Simulation summary

Formula; Symmetry; Case; Method; Result
Ta5W4; I4/mmm; (110) surface, 13.7 Å film; HISS; workfunction 5.13 eV
PtPS; P2_13; -; r²SCAN; "avg. Bader charge (Pt) 0.03 e; avg. Bader charge (P) 0.51 e; avg. Bader charge (S) -0.54 e"